Calculated properties

crystal  symmetry  theory  result
TiPtAl2  Fm-3m, cubic  GGA-PBEsol  unit cell volume 236.0 Å³; number of formula units Z 4
otavite (CdCO3)  R-3c  PBE+U  unit cell volume (hexagonal axes, Z = 6) 357.8 Å³; volume per atom 11.93 Å³
Mg2FeNb2O8  C2/c, monoclinic  r2SCAN+U  unit cell volume (52 atoms) 584.0 Å³
Nb2CN  Imma, orthorhombic  PET-OMat-S (machine-learned potential)  unit cell volume (Z = 8) 362.2 Å³
ScH3O3  P63/m  GGA-PBE  unit cell volume 116.4 Å³; number of formula units Z 2
MoSiGe  P3212, trigonal  PET-MAD-S 1.6 (machine-learned potential)  unit cell volume (9 atoms) 127.0 Å³
ZrTi2SnO8  Imm2  WC  unit cell volume 276.9 Å³; number of atoms in the cell 24
Cd3ZnPbSeTe4  C222, orthorhombic  r²SCAN  unit cell volume (40 atoms) 1389 Å³; volume per atom 34.72 Å³